DFT results

DFT (LDA) run on TaSiC2 [R3m] finished: cell volume (hexagonal axes, 12 atoms) = 143.0 Å³, volume per atom = 11.92 Å³
PET-OMat-S (machine-learned potential) run on Pd₂Te₃ [R-3m] finished: volume of the conventional unit cell (hexagonal axes, Z = 6) = 736.3 Å³, volume per atom = 24.54 Å³
r2SCAN+rVV10 run on anti-CdI2-type Ti₂O [P-3m1] finished: cell volume V = 36.06 Å³, number of atoms in the cell = 3
SevenNet-l3i5 (machine-learned potential) run on NbRuRhAl [I-4m2] finished: unit cell volume (8 atoms) = 120.6 Å³